DFT results

compound & space group & method & result \\
\hline
RbSO2F (rubidium fluorosulfite) & P21/m & r²SCAN & elastic constant (C11) 36.6 GPa; elastic constant (C12) 19.5 GPa; elastic constant (C13) 7.4 GPa; elastic constant (C22) 32.5 GPa; elastic constant (C23) 6.2 GPa; elastic constant (C33) 30.5 GPa \\
Ca2GaNSn & P21/m & r²SCAN & elastic constant (C46) 8.1 GPa \\